Calculated properties

C12H8O4Pb (#15) by r²SCAN+rVV10 → first-order pressure coefficient of the electronic gap -91.1 meV/GPa, theoretical band-gap deformation potential dE_g/d ln V 1.70 eV, theoretical a_V (lowest direct gap) 1.61 eV, bulk modulus −V(∂P/∂V) 18.7 GPa
AlVSbO6 (#102) by r²SCAN+U → first-order pressure coefficient of the electronic gap 2.4 meV/GPa, theoretical band-gap deformation potential dE_g/d ln V -0.56 eV, theoretical a_V (lowest direct gap) -0.36 eV, d ln M/d ln V 0.53, bulk modulus −V(∂P/∂V) 235 GPa